NaMgZnBO3Br2 (R3) | DFT-HSE06 | calculated bandgap 5.34 eV
Sn4Zr6Y (No. 166), 119Sn Mössbauer spectrum | DFT-r2SCAN | average isomer shift relative to CaSnO3 or SnO2 1.72 mm/s
α-Al2O3 (R-3c), Mg on Al's site next to a vacancy of Al | PBE0 (remark: Mg_Al–v_Al can rearrange into a lower defect) | (-1/-2) charge transition level above the VBM 2.21 eV | (-2/-3) charge transition level above the VBM 2.24 eV
BiY3O7 (No. 2), Bi-on-Y antisite defect, Wyckoff 2i, at 0.46 0.99 0.25 in direct coordinates | DFT-HSE06 (remark: further charges may be stable) | (+2/+1) charge transition level above the VBM 1.55 eV | (+2/+1) charge transition level below the CBM 1.50 eV | (+1/0) charge transition level above the VBM 1.58 eV | (+1/0) charge transition level below the CBM 1.47 eV
Ta2Se (P4/nmm), +1.6% uniaxial strain along [100] | HSE06+D3(BJ) | lowest ω_opt(Γ) (< 0 if imaginary) 56.03 cm⁻¹
wurtzstannite ZnCu2SiSe4, Mg substituting for Cu | r2SCAN with HSE06 band edges | (+1/0) charge transition level above the VBM 1.66 eV | (+1/0) charge transition level below the CBM 0.02 eV
CuNi3 (No. 166) | DFT-PBEsol (remark: doubtful: it relaxed to a cell whose proportions differ from the given one's by over 8%) | mean density of states in a window of roughly ±0.4 eV centred on E_F 1.290 states/eV per atom | degree of spin polarisation around E_F -55.31 % | maximum spin magnetic moment on a single atom 0.649 Bohr magnetons
B2CS (I-42d), interstitial B, in the growth that favours it most | r2SCAN with HSE06 band edges (remark: further charges may be stable) | defect formation energy of the -1 charge state for E_F at the valence band edge 8.35 eV